DFT results

| Compound | Space group | Case | Functional | Remark | Result | measured |
|---|---|---|---|---|---|---|
| 8H-zinc(II) sulfide | P6₃mc | at 12 gigapascals | PET-OMAD-S (machine-learned potential) | - | mean lattice thermal conductivity at 300 K 19.04 W/(m K); lattice thermal conductivity across the c axis at 300 K 20.07 W/(m K); lattice thermal conductivity along the c axis at 300 K 16.99 W/(m K); mean lattice thermal conductivity at 300 K with a single isotope of each element 21.42 W/(m K) | ZnS (cubic, F-43m) at ambient pressure: thermal conductivity 0.27 W/(cm K) (300 K); ZnS (phase not stated) at ambient pressure: thermal conductivity 27 W/(m K) (polycrystal, CVD, multispectral grade); ZnS (wurtzite, P63mc) at ambient pressure: thermal conductivity 27 W/(m K) (in the basal plane) |
| O₄PbRbTa | P2₁/m | - | r²SCAN + SOC | - | valence spin splitting 0.00 meV; valence spin splitting coefficient α 0.00 eV Å; conduction spin splitting 0.00 meV; conduction spin splitting coefficient α 0.00 eV Å | - |
| BMgO₄Y | Pnma | - | hybrid DFT (HSE06) | - | computed least direct gap 6.13 eV; computed band gap with spin-orbit coupling 6.13 eV | - |
| BaSi₂Zn₂ (0 0 1) | I4/mmm | terminated by half a layer of Ba over Si | DFT (r2SCAN) | - | work function 2.28 eV | - |
| Pn-3m Cu2O(110) on Imma Zn2SnO4(010) [spinel (110)] | - | - | r²SCAN+rVV10 | - | work of separation 1.50 J/m²; shortest distance across 1.97 Å; interface dipole -0.575 eV | - |
| BaN₃W | P1 | - | r²SCAN shifted to the HSE06 gap | - | computed onset above band gap 0.46 eV; onset of direct absorption at 10 per μm 2.76 eV; direct absorption at 589 nm 0.00 per μm; efficiency of an ideal solar cell 0.5 μm thick by direct absorption 8.7 % | - |
| amorphous Al76Ti24 oxide | - | - | r²SCAN+rVV10 | a learned potential made the glass; this method failed its lab check; its conductivities tend to be low | Allen-Feldman thermal conductivity at 300 K 1.43 W/(m K); thermal diffusivity at 300 K 0.562 mm²/s | - |
| Na₆O₉Se₂ | Fm3̄m | - | r²SCAN shifted to the HSE06 gap | - | refractive index at long wavelengths 1.60; electronic permittivity 2.55; refractive index at 589 nm 1.62; Abbe number 31; onset of direct absorption at 1 per μm 3.36 eV; computed onset above band gap 0.05 eV | - |